DFT results

formula	space group	case	method	remark	result
trigonal SnMn2S6	P-3m1	same cell size and shape as TiMn2S6	rVV10	-	lowest ω_opt(Γ) (< 0 if imaginary) 28.53 cm^-1
Ca2HfO4	Pbam	Hf on Ca's site, in the growth that favours it most	r2SCAN with HSE06 band edges	further charges may be stable	formation energy in the +2 charge state with the Fermi level at the valence band maximum -7.78 eV
tetragonal LiCa3ErO5	I-4	-	r²SCAN	-	mass density 4.74 g/cc
tetragonal Mn3Co4	I4/mmm	-	PBEsol+DMFT	-	largest long-lived d-shell local moment in the paramagnetic state 3.350 μB; largest instantaneous d-electron local moment 3.556 μB
monoclinic K3PaSn2Te6	C2/m	-	r2SCAN+rVV10	-	energy above hull (E_hull) 0.0 meV per atom; cohesion energy 3.57 eV/atom; mass density 5.19 g/cc; formation energy with SOC -0.943 eV/atom
Ba3CaRu2O9	P63/mmc	Mo substituting for Ru, 1 in 4	r²SCAN	not the ground state	cell length a 5.928 Å; lattice parameter c 14.35 Å; mean distance between the dopant and its 6 nearest neighbours 1.953 Å; relative variation of the volume per atom 0.746 %
monoclinic Nd(SO4)(OH)	P2_1/c	-	GW (G₀W₀@r2SCAN)	4f levels left out	calculated VBM–CBM gap 9.1 eV
2-MnP4	-	S_P center, site multiplicity 2, Wyckoff letter i, coordinates 0.24, 0.83, 0.12	r2SCAN with HSE06 band edges	-	transition level ε(0/1+) measured from the VBM 0.88 eV; transition level ε(0/1+) measured down from the CBM 0.66 eV